Computed values

tetragonal BaLaBi (space group I4/mmm)
functional: DFT-r2SCAN
imaginary part of the interband dielectric function averaged over 800–2500 nm: 11.3
spectrally averaged (700–1350 nm) volume-normalised absorption of a small nanosphere in water: 9.11 μm² per μm³
spectrally averaged (400–700 nm) volume-normalised absorption of a small nanosphere in water: 14.5 μm² per μm³

cubic Ca3GeN (space group Pm-3m)
functional: DFT-r2SCAN
imaginary part of the interband dielectric function averaged over 800–2500 nm: 9.7
spectrally averaged (700–1350 nm) volume-normalised absorption of a small nanosphere in water: 19.02 μm² per μm³
spectrally averaged (400–700 nm) volume-normalised absorption of a small nanosphere in water: 7.7 μm² per μm³